Computed values

r²SCAN+rVV10 run on Fd-3m Ge(111) with a Pm-3n V3Sb(111) overlayer finished: shortest distance across the interface = 2.49 Å, interface dipole = -1.32 eV
r²SCAN+rVV10 run on Cs2SeCl4 (I4/mmm) finished: electric field gradient Vzz at Cl = 18.1 ×10²¹ V/m², electric field gradient asymmetry η at the chlorine nucleus = 0.04, Cl quadrupolar coupling constant CQ (absolute value) = 35.7 MHz, highest nuclear quadrupole resonance frequency of chlorine = 17.9 MHz